Simulation summary

We ran DFT-PBEsol on CrCu5 in P4/mmm (remark: not the ground state; doubtful) and found that its unit cell volume (6 atoms) is 67.59 Å³ and its volume per atom is 11.26 Å³.
We ran revPBE+D3(BJ) on B3 AlAs and found that its volume of the unit cell is 176.9 Å³ and its number of atoms in the cell is 8.